First-principles data

When In7PAs6 (R3m, #160) (P = 2 GPa) is calculated with DFT (r2SCAN), the lowest optical phonon at the zone centre (negative if imaginary) is 25.64 cm⁻¹.
When CaIn2PbBr6 (R3, #146) is calculated with DFT (PBEsol), the lowest optical phonon at the zone centre (negative if imaginary) is 34.11 cm⁻¹, the mean electronic relative permittivity is 4.473, the long-wavelength refractive index (mean over directions) is 2.115 and the birefringence (extraordinary less ordinary index) is -0.050.
We ran MACE-MPA-0 (machine-learned potential) on CaY2TiO6 (R3, #146) and found that its lowest optical phonon at the zone centre (negative if imaginary) is 139.7 cm⁻¹.
When Mg3Au2Cu (Cmmm, #65) (cell parameters taken from Mg3Ir2Cu) is calculated with DFT (r2SCAN), the lowest optical phonon at the zone centre (negative if imaginary) is 57.22 cm⁻¹.
When In3AlN3P (P3m1) is calculated with DFT (r2SCAN), the lowest optical phonon at the zone centre (negative if imaginary) is 58.49 cm⁻¹.
When Ga8TeSe7 (P3m1, #156) is calculated with r2SCAN+D3(BJ), the lowest optical phonon at the zone centre (negative if imaginary) is 11.92 cm⁻¹.
When BaSrCa2Sb2O (I4mm, #107) (ε_biax = -3.6% in the (001) plane) is calculated with hybrid DFT (HSE06), the lowest optical phonon at the zone centre (negative if imaginary) is 64.32 cm⁻¹.
When BaSrPdAg (Amm2, #38) (ε_biax = +1% in the (001) plane) is calculated with DFT (PBEsol), the lowest optical phonon at the zone centre (negative if imaginary) is 62.65 cm⁻¹.
We ran rVV10 on CoTeI (Pmmn, #59) and found that its lowest optical phonon at the zone centre (negative if imaginary) is 51.33 cm⁻¹.
When magnesium orthotitanate (Mg2TiO4) (Imma, #74) is calculated with hybrid DFT (HSE06), the lowest optical phonon at the zone centre (negative if imaginary) is 173.1 cm⁻¹.
When HfTa3Cr4 (P4/mmm, #123) is calculated with PET-OMat-S (machine-learned potential), the lowest optical phonon at the zone centre (negative if imaginary) is 86.70 cm⁻¹.
When HgCdSTe (R3m) is calculated with PET-MAD-S 1.6 (machine-learned potential), the lowest optical phonon at the zone centre (negative if imaginary) is 24.72 cm⁻¹.
When LaCuSi (P63/mmc) (-3% uniaxial strain along [11-20]) is calculated with DFT (r2SCAN), the lowest optical phonon at the zone centre (negative if imaginary) is 78.79 cm⁻¹.
When Si3Ge3N8 (R-3m, #166) is calculated with MACE-MPA-0 (machine-learned potential), the lowest optical phonon at the zone centre (negative if imaginary) is 227.4 cm⁻¹.
We ran DFT (PBEsol) on mercury(II) molybdate (HgMoO4) (C2/c, #15) (ε_biax = -1.2% in the (100) plane) and found that its lowest optical phonon at the zone centre (negative if imaginary) is 62.30 cm⁻¹, its mean electronic relative permittivity is 5.607 and its long-wavelength refractive index (mean over directions) is 2.368.
When Sn6SiO8 (F-43m, #216) (under +3.38% shear between [110] and [001]) is calculated with DFT (r2SCAN), the lowest optical phonon at the zone centre (negative if imaginary) is -47.36 cm⁻¹ and the mean electronic relative permittivity is 4.936.